formula  symmetry  method  result
K₂CuFe(CN)₆  C2/m  DFT (r2SCAN)  theoretical density 2.35 g/cc
In₃Se₄  R-3m  r2SCAN+rVV10  theoretical density 6.22 g/cc; formation energy with respect to competing phases 11 meV atom⁻¹; atomization energy per atom 3.34 eV/atom; N(E_F) 0.14 per eV per atom